First-principles data

compound	space group	system	functional	remark	result
HfxSm1−xN (x = 0.5)	Fm-3m, cubic	random alloy	r2SCAN meta-GGA	-	cell volume per atom 13.6 Å³ per atom
Bi2ZnTiO6	R3, rhombohedral	-	r²SCAN+D4	-	computed E_gap 3.09 eV
WSeS	P-3m1, trigonal	at 300 K	r²SCAN+rVV10	-	median mean free path (MFP) of heat-conducting phonons 290 nm; median group velocity of heat-carrying phonons 2.7 km/s; median phonon scattering time for heat-carrying modes 68 ps
NiSi2–Si (100) interface, with B segregated at the interface	-	-	r2SCAN meta-GGA	-	interfacial energy per unit area (γ_int) 0.62 J m⁻²
ordered Cs0.5Rb0.5CdSb	P-3m1, trigonal	-	r²SCAN+rVV10	-	zz component of the Cs electric-field-gradient tensor in its principal axis system -5.76 ×10²¹ V/m²; asymmetry parameter of the electric field gradient at Cs 0.00; Cs quadrupolar coupling constant C_Q (absolute value) 0.477 MHz; frequency of the uppermost Cs NQR line 0.102 MHz; zz component of the Rb electric-field-gradient tensor in its principal axis system -1.35 ×10²¹ V/m²; asymmetry parameter of the electric field gradient at Rb 0.00
CaMgAu2	P4/mmm, tetragonal	-	DFT-LDA	-	computed E_gap 0.00 eV
CeAc2CoO6	P21/c, monoclinic	-	r²SCAN+U	-	E_f -3.17 eV atom⁻¹
PbTe5O11	C2/c, monoclinic	-	r2SCAN meta-GGA	-	average net Bader charge per Pb atom 1.50 e; average net Bader charge per Te atom 2.40 e; average net Bader charge per O atom -1.23 e
C4H16Cl2N8NiS4	I4, tetragonal	-	r²SCAN+rVV10	-	E_f -0.34 eV atom⁻¹
LaAgPb(11-20)	P63mc, hexagonal	7.3 Å film	DFT (PBEsol)	-	surface energy σ 1.07 J m⁻²
TiGe2 (001) on a Bi2Se3 (0001) substrate	-	-	r²SCAN+rVV10	this method failed a lab check: work of separation	work of separation W_sep 0.65 J m⁻²
LaNaOTe	P4/nmm, tetragonal	-	r²SCAN+D3(BJ)-ATM	doubtful	directional harmonic mean hole mass ⟨1/m_h*⟩⁻¹ 0.657 m₀
Ca4Au3Ge	I4/mmm	-	r2SCAN meta-GGA	-	cell volume per atom 23.6 Å³ per atom
PdCuSn6	R-3	-	r²SCAN+rVV10	-	density of states N(E) averaged over approximately E_F ± 0.2 eV 0.388 states/eV per atom
V4MnRu5	P4/mmm, tetragonal	-	r2SCAN meta-GGA	-	worst-axis resistivity scaling figure of merit ρ_0 × λ 30.4 ×10⁻¹⁶ Ω m²; spin polarization of the current 5 %
Ba2MgPuS5	Cmc21, orthorhombic	-	r²SCAN+rVV10	-	valence-band effective DOS at 300 K 6.3e+19 per cm³; splitting between the top valence band and the next same-spin band 0.00 eV; energy spacing ΔE between the α- and β-spin valence-band tops 0.36 eV
CaZnSi	P63/mmc, hexagonal	-	r2SCAN meta-GGA	-	shear modulus 50 GPa; tensile modulus 117 GPa
CaCoP2O7	P-1, triclinic	-	GW (G0W0@r²SCAN)	-	computed E_g^dir 4.95 eV; computed electronic band gap E_g with SOC included 4.95 eV; QP weight at the VBM 0.73; quasiparticle weight at the conduction band minimum 0.72
Tl2AgRuCl6	C2/m	-	r²SCAN+rVV10	-	zz component of the Ag electric-field-gradient tensor in its principal axis system -1.85 ×10²¹ V/m²; asymmetry parameter of the electric field gradient at Ag 0.18
TiNbRh6In4	I4/mmm, tetragonal	-	HSE06 hybrid DFT	-	E_f -0.71 eV atom⁻¹
LiZnAsO4	I-4, tetragonal	-	DFT (PBEsol)	-	min. optical phonon freq. at Γ (imag. as negative) 157.4 cm⁻¹; ⟨ε_∞⟩ 3.080; lattice thermal conductivity at 300 K, averaged over x, y and z 8.280 W/mK; κ_lat ⊥ c at 300 K 6.992 W/mK; c-axis component of the lattice thermal conductivity tensor at 300 K 10.85 W/mK; orientation-averaged phonon thermal conductivity at 300 K for isotopically pure material 8.379 W/mK
Cs4TlSbCl12	I41/amd	121Sb Mössbauer spectrum	r²SCAN+rVV10	-	Sb isomer shift relative to InSb 4.55 mm/s; Sb quadrupole coupling constant -0.09 mm/s; zz component of the Sb electric-field-gradient tensor in its principal axis system 0.196 ×10²¹ V/m²; asymmetry parameter of the electric field gradient at Sb 0.00
PbMgZnF6	P-31c, trigonal	-	r²SCAN shifted to the HSE06 gap	-	refractive index in the long-wavelength limit 1.57; ε_inf 2.48; n(589 nm) 1.59; long-wavelength birefringence 0.005; birefringence value (Δn) at λ = 589 nm 0.006; ν_d 48
Cs3RbCu2AsP	Pm	-	r²SCAN+D3(BJ)	-	CBM effective mass 0.42 m₀